{"formula": "Ba2Ca(PO4)2", "sg": "C2/m", "case": "electrons", "xc": "r²SCAN+SOC", "largest ratio of power factor to scattering time at 300 K [×10¹⁰ W/(m K² s)]": 3.4, "largest ratio of power factor to scattering time at 600 K [×10¹⁰ W/(m K² s)]": 9.2, "largest ratio of power factor to scattering time at 900 K [×10¹⁰ W/(m K² s)]": 16}
{"formula": "YCuOSe", "sg": "P4/nmm", "case": "holes", "xc": "HSE06+SOC", "largest ratio of power factor to scattering time at 300 K [×10¹⁰ W/(m K² s)]": 11, "largest ratio of power factor to scattering time at 600 K [×10¹⁰ W/(m K² s)]": 30, "largest ratio of power factor to scattering time at 900 K [×10¹⁰ W/(m K² s)]": 48}
{"formula": "GaBiO3", "sg": "R3c, no. 161", "case": "n-type carriers", "xc": "r²SCAN+SOC", "largest ratio of power factor to scattering time at 300 K [×10¹⁰ W/(m K² s)]": 10, "largest ratio of power factor to scattering time at 600 K [×10¹⁰ W/(m K² s)]": 26, "largest ratio of power factor to scattering time at 900 K [×10¹⁰ W/(m K² s)]": 40}
{"formula": "ordered MgTe0.75Se0.25", "sg": "R3m, no. 160", "case": "holes in the valence band", "xc": "r²SCAN+SOC", "peak thermoelectric power factor per relaxation time at 300 K for a thermopower magnitude of 100 μV/K or more [×10¹⁰ W/(m K² s)]": 3.2, "peak thermoelectric power factor per relaxation time at 600 K for a thermopower magnitude of 100 μV/K or more [×10¹⁰ W/(m K² s)]": 14}
{"formula": "lithium hexahydroxostannate", "sg": "P21/c, no. 14", "case": "holes in the valence band", "xc": "HSE06+SOC", "remark": "The holes are so heavy that they may hop rather than move in bands, which the calculation assumes", "largest ratio of power factor to scattering time at 300 K [×10¹⁰ W/(m K² s)]": 7.7, "largest ratio of power factor to scattering time at 600 K [×10¹⁰ W/(m K² s)]": 10, "largest ratio of power factor to scattering time at 900 K [×10¹⁰ W/(m K² s)]": 11}
{"formula": "ScLaO2S", "sg": "P4mm, no. 99", "case": "n-type carriers", "xc": "r²SCAN+SOC", "largest ratio of power factor to scattering time at 300 K [×10¹⁰ W/(m K² s)]": 11, "largest ratio of power factor to scattering time at 600 K [×10¹⁰ W/(m K² s)]": 36, "largest ratio of power factor to scattering time at 900 K [×10¹⁰ W/(m K² s)]": 58}
{"formula": "Y2Se3", "sg": "C2/m", "case": "holes", "xc": "r²SCAN+SOC", "largest ratio of power factor to scattering time at 300 K [×10¹⁰ W/(m K² s)]": 5.4, "largest ratio of power factor to scattering time at 600 K [×10¹⁰ W/(m K² s)]": 15, "largest ratio of power factor to scattering time at 900 K [×10¹⁰ W/(m K² s)]": 26}
{"formula": "InBiBa4O8", "sg": "Cmmm, no. 65", "case": "holes in the valence band", "xc": "HSE06+SOC", "largest ratio of power factor to scattering time at 300 K [×10¹⁰ W/(m K² s)]": 8.6, "largest ratio of power factor to scattering time at 600 K [×10¹⁰ W/(m K² s)]": 17, "largest ratio of power factor to scattering time at 900 K [×10¹⁰ W/(m K² s)]": 24}
{"formula": "Mg2PO4Cl", "sg": "Pna21, no. 33", "case": "holes in the valence band", "xc": "r²SCAN+SOC", "remark": "The holes are so heavy that they may hop rather than move in bands, which the calculation assumes", "largest ratio of power factor to scattering time at 300 K [×10¹⁰ W/(m K² s)]": 4.6, "largest ratio of power factor to scattering time at 600 K [×10¹⁰ W/(m K² s)]": 5.2, "largest ratio of power factor to scattering time at 900 K [×10¹⁰ W/(m K² s)]": 5.2}
{"formula": "PbInRh3S2", "sg": "R-3m, no. 166", "case": "holes in the valence band", "xc": "r²SCAN+SOC", "remark": "The undoped crystal's own electrons and holes change the coefficient by 10 μV/K or more up to 10²¹ per cm³ at 300 K, up to 10²¹ at 600 K and up to 10²¹ at 900 K, and the second set's often at heavier doping and lower temperature too. Those values, of which some even have their sign reversed, hang on the overlap, and on giving electrons and holes the same relaxation time. r2SCAN can close a real gap. HSE06 gives these bands no gap", "largest ratio of power factor to scattering time at 300 K [×10¹⁰ W/(m K² s)]": 1.3, "largest ratio of power factor to scattering time at 600 K [×10¹⁰ W/(m K² s)]": 3.6, "largest ratio of power factor to scattering time at 900 K [×10¹⁰ W/(m K² s)]": 5.8}
{"formula": "Ag3AsSe4", "sg": "I-42m, no. 121", "case": "n-type carriers", "xc": "HSE06+SOC", "largest ratio of power factor to scattering time at 300 K [×10¹⁰ W/(m K² s)]": 3.9, "largest ratio of power factor to scattering time at 600 K [×10¹⁰ W/(m K² s)]": 13, "largest ratio of power factor to scattering time at 900 K [×10¹⁰ W/(m K² s)]": 23}
{"formula": "AgAlSeS", "sg": "I212121", "case": "holes", "xc": "HSE06+SOC", "largest ratio of power factor to scattering time at 300 K [×10¹⁰ W/(m K² s)]": 26, "largest ratio of power factor to scattering time at 600 K [×10¹⁰ W/(m K² s)]": 36, "largest ratio of power factor to scattering time at 900 K [×10¹⁰ W/(m K² s)]": 40}
{"formula": "Ag3SbSe2S2", "sg": "C2, no. 5", "case": "holes in the valence band", "xc": "HSE06+SOC", "largest ratio of power factor to scattering time at 300 K [×10¹⁰ W/(m K² s)]": 14, "largest ratio of power factor to scattering time at 600 K [×10¹⁰ W/(m K² s)]": 33, "largest ratio of power factor to scattering time at 900 K [×10¹⁰ W/(m K² s)]": 46}
{"formula": "BeZnTe2", "sg": "Pmn21, no. 31", "case": "n-type carriers", "xc": "r²SCAN+SOC", "peak thermoelectric power factor per relaxation time at 300 K for a thermopower magnitude of 100 μV/K or more [×10¹⁰ W/(m K² s)]": 10}
{"formula": "ilmenite-type LiNbO3", "sg": "R-3", "case": "electrons", "xc": "HSE06+SOC", "largest ratio of power factor to scattering time at 300 K [×10¹⁰ W/(m K² s)]": 32, "largest ratio of power factor to scattering time at 600 K [×10¹⁰ W/(m K² s)]": 39, "largest ratio of power factor to scattering time at 900 K [×10¹⁰ W/(m K² s)]": 41}
{"formula": "RBBF", "sg": "R-3c, no. 167", "case": "n-type carriers", "xc": "r²SCAN+SOC", "peak thermoelectric power factor per relaxation time at 600 K for a thermopower magnitude of 100 μV/K or more [×10¹⁰ W/(m K² s)]": 9.5}
{"formula": "AgYSrTe2Se", "sg": "Cmcm, no. 63", "case": "n-type carriers", "xc": "HSE06+SOC", "largest ratio of power factor to scattering time at 300 K [×10¹⁰ W/(m K² s)]": 3.5, "largest ratio of power factor to scattering time at 600 K [×10¹⁰ W/(m K² s)]": 11, "largest ratio of power factor to scattering time at 900 K [×10¹⁰ W/(m K² s)]": 21}
{"formula": "WAlYO6", "sg": "P-31c, no. 163", "case": "holes in the valence band", "xc": "r²SCAN+SOC", "largest ratio of power factor to scattering time at 300 K [×10¹⁰ W/(m K² s)]": 21, "largest ratio of power factor to scattering time at 600 K [×10¹⁰ W/(m K² s)]": 28, "largest ratio of power factor to scattering time at 900 K [×10¹⁰ W/(m K² s)]": 30}
{"formula": "InSr2F7", "sg": "P21/c, no. 14", "case": "holes in the valence band", "xc": "r²SCAN+SOC", "remark": "The holes are so heavy that they may hop rather than move in bands, which the calculation assumes", "largest ratio of power factor to scattering time at 900 K [×10¹⁰ W/(m K² s)]": 1.9}
{"formula": "ZrCdRbF7", "sg": "Cmcm, no. 63", "case": "n-type carriers", "xc": "HSE06+SOC", "largest ratio of power factor to scattering time at 300 K [×10¹⁰ W/(m K² s)]": 3.2, "largest ratio of power factor to scattering time at 900 K [×10¹⁰ W/(m K² s)]": 15}
{"formula": "iridium(III) bromide", "sg": "C2/m, no. 12", "case": "n-type carriers", "xc": "r²SCAN+SOC", "largest ratio of power factor to scattering time at 300 K [×10¹⁰ W/(m K² s)]": 22, "largest ratio of power factor to scattering time at 600 K [×10¹⁰ W/(m K² s)]": 35, "largest ratio of power factor to scattering time at 900 K [×10¹⁰ W/(m K² s)]": 39}
{"formula": "CuPtPS2", "sg": "Cmc21", "case": "electrons", "xc": "r²SCAN+SOC", "remark": "The undoped crystal's own electrons and holes change the coefficient by 10 μV/K or more up to 10¹⁹ per cm³ at 300 K, up to 10²⁰ at 600 K and up to 10²⁰ at 900 K, and the second set's often at heavier doping and lower temperature too. Those values hang on the gap, and on giving electrons and holes the same relaxation time. r2SCAN usually makes a gap too narrow. HSE06 gives these bands a gap of 0.71 eV", "largest ratio of power factor to scattering time at 300 K [×10¹⁰ W/(m K² s)]": 19, "largest ratio of power factor to scattering time at 600 K [×10¹⁰ W/(m K² s)]": 50, "largest ratio of power factor to scattering time at 900 K [×10¹⁰ W/(m K² s)]": 71}
{"formula": "Mg6Ge2Si", "sg": "Immm", "case": "electrons", "xc": "r²SCAN+SOC", "remark": "The undoped crystal's own electrons and holes change the coefficient by 10 μV/K or more up to 10¹⁹ per cm³ at 600 K and up to 10¹⁹ at 900 K, and the second set's often at heavier doping and lower temperature too. Those values hang on the gap, and on giving electrons and holes the same relaxation time. r2SCAN usually makes a gap too narrow. HSE06 gives these bands a gap of 0.47 eV", "largest ratio of power factor to scattering time at 300 K [×10¹⁰ W/(m K² s)]": 7.5, "largest ratio of power factor to scattering time at 600 K [×10¹⁰ W/(m K² s)]": 31, "largest ratio of power factor to scattering time at 900 K [×10¹⁰ W/(m K² s)]": 68}
{"formula": "InAuO2", "sg": "R-3m, no. 166", "case": "n-type carriers", "xc": "r²SCAN+SOC", "remark": "The undoped crystal's own electrons and holes change the coefficient by 10 μV/K or more up to 10¹⁸ per cm³ at 300 K, up to 10¹⁹ at 600 K and up to 10²⁰ at 900 K, and the second set's often at heavier doping and lower temperature too. Those values, of which some even have their sign reversed, hang on the gap, and on giving electrons and holes the same relaxation time. r2SCAN usually makes a gap too narrow. HSE06 gives these bands a gap of 0.95 eV", "largest ratio of power factor to scattering time at 300 K [×10¹⁰ W/(m K² s)]": 2.8, "largest ratio of power factor to scattering time at 600 K [×10¹⁰ W/(m K² s)]": 7.3, "largest ratio of power factor to scattering time at 900 K [×10¹⁰ W/(m K² s)]": 13}